Simulation summary

At the r2SCAN+rVV10 level, Sn3SiO5 [P21, monoclinic] shows a unit-cell volume (18 atoms) of 290.0 Å³ and a volume per atom of 16.11 Å³.
According to SCAN+rVV10, ZrNbC [P-62m] has a volume of the unit cell (Z = 3) of 126.3 Å³.
At the GGA-PBE level, ordered Hf0.5Zr2.5Ti2Si3 [Amm2, orthorhombic] shows a unit cell volume (32 atoms) of 560.0 Å³ and a volume per atom of 17.50 Å³.
According to r2SCAN+rVV10, LaBi2Te2F2 [R-3m, rhombohedral] has a unit cell volume (hexagonal axes, 42 atoms) of 1133 Å³.
According to GGA-PBE, Cs2PtC2 (cesium platinum carbide) [P-3m1, trigonal] has a unit cell volume of 150.8 Å³ and a number of atoms in the cell of 5.
According to GGA-PBEsol, vacancy-ordered double perovskite Rb2PdCl6 [Fm-3m] has a unit cell volume of 952.0 Å³ and a number of atoms in the cell of 36.
At the HSE level, La6BiO12 (lanthanum bismuth oxide) [R-3, rhombohedral] shows a cell volume V (hexagonal axes, 57 atoms) of 934.9 Å³ and a volume per atom of 16.40 Å³.
At the r²SCAN level, Ca2MgMn2As2O2 [I4/mmm, tetragonal] shows a volume of the unit cell (Z = 2) of 292.9 Å³ and a volume per atom of 16.27 Å³.
According to PET-OMAD-S (machine-learned potential), TaNbC2 [Ama2] has a unit cell volume of 362.4 Å³ and a number of formula units Z of 8.
According to r2SCAN+rVV10, WMoSe4 (tungsten molybdenum selenide) [P-6m2, hexagonal] has a unit cell volume of 124.0 Å³, a number of formula units Z of 1 and a volume per atom of 20.66 Å³.
According to BLYP, FeIr3PtNi3 [P-4m2] (remark: doubtful) has a conventional cell volume (8 atoms) of 109.3 Å³ and a volume per atom of 13.66 Å³.
According to HSE, PbSnSTe [P21/m, monoclinic] has a conventional cell volume (Z = 2) of 237.5 Å³.